DFT results

formula & space group & case & measured & method & remark & computed bandgap [eV] \\
\hline
Se$_2$S & C2 & - & - & DD-RSH-CAM & - & 2.85 \\
Rb$_2$GeSi$_3$O$_9$ & P6$_3$/m & - & - & r2SCAN & - & 5.16 \\
TaVC & P3m1 & - & - & r2SCAN & - & 0.00 \\
osmium oxide (OsO$_2$) & P4$_2$/mnm & - & - & SCAN & - & 0.00 \\
magnesium vanadium boride (MgVB$_{14}$) & Imma & - & - & HSE06 & - & 0.00 \\
Ca$_3$PN & Pm$\bar{3}$m & - & - & GW (G0W0 from r2SCAN) & - & 2.07 \\
strontium vanadium cobalt phosphide (SrVCoP$_2$) & I$\bar{4}$m2 & - & - & HLE17 & - & 0.00 \\
rubidium barium phosphide (RbBaP) & P6$_3$/mmc & - & - & AM05 & - & 0.66 \\
potassium lead ruthenium oxide (KPb$_{14}$RuO$_{16}$) & P4mm & - & - & HSE06 & - & 2.37 \\
Mn$_2$NbO$_7$P & Cm & - & - & r2SCAN+U & - & 3.03 \\
holmium telluride (Ho$_2$Te$_3$) & Fddd & - & - & HSE06 & 4f levels left out & 1.07 \\
zirconium sulfide (ZrS$_3$) & P2$_1$/m & - & optical gap = 2.2 eV (ZrSe3 type, optical absorption) & GW (G0W0 from r2SCAN) & - & 2.26 \\
Ba4PdTi2O10 & Cmce & - & - & HSE06 & - & 3.61 \\
tin mercury zinc sulfide (Sn$_3$HgZn$_3$S$_7$) & R3m & - & - & PBEsol & - & 0.00 \\
lanthanum platinum oxide (La$_4$PtO$_7$) & C2/m & - & - & HSE06 & - & 2.09 \\
Ni$_{0.5}$Fe$_{0.5}$MoO$_4$ & P2/c & random-alloy phase & - & HSE06 & The cell didn't keep the structure that is given, since the atoms of one kind of site moved 0.09 Å together, so its values are those of a distorted form & 1.46 \\
In4GaAs3Sb2 & Imm2 & +2.25% biaxial strain in the (010) plane & - & BLYP & - & 0.00 \\
Mg2FeH6 & Fm-3m & - & - & HSE06 & - & 4.25 \\
RbFeP3O9 & P1 & - & - & r2SCAN+U & - & 3.40 \\
Fe2Pt3 & Fdd2 & (100) surface, 4.6 Å film & - & HSE06 & - & 0.00 \\
palladium rhodium iridium oxide (PdRhIrO$_6$) & P$\bar{3}$1c & - & - & HSE06 & - & 0.00 \\
Y$_5$ScPd$_6$ intermetallic & Immm & - & - & r2SCAN & - & 0.00 \\
Ca$_2$LaAg$_6$ intermetallic & P6/mmm & - & - & r2SCAN & - & 0.00 \\
cesium aluminum titanium oxide (CsAlTiO$_4$) & Imm2 & - & - & HSE06 & - & 5.82 \\
Ru$_2$ZnAl$_3$ intermetallic & P4/mmm & (101) surface plane, 11.7 Å thick layer & - & HISS+SOC & - & 0.00 \\
NaTl2In3Br6 & C2/m & - & - & r2SCAN+rVV10 & - & 2.03 \\
calcium tin germanide (Ca$_6$Sn$_2$Ge) & P$\bar{6}$2m & - & - & HSE06 & - & 0.19 \\
ordered LaOI$_{0.5}$Cl$_{0.5}$ & P4mm & - & - & HSE06 & - & 4.86 \\
potassium molybdenum oxide (K$_2$MoO$_4$) & C2/m & - & - & HSE06 & - & 6.02 \\
SnCs$_2$I$_4$Cl$_2$ & I4/mmm & - & - & HSE06 & - & 1.44 \\
cooperite (PtS) & - & - & band gap = 0.64 eV (tetragonal, B17, polycrystal, thermal gap, p-type) & HSE06@PBE & - & 1.54 \\
CrRh3Se4 & P-43m & - & - & HSE06 & - & 0.00 \\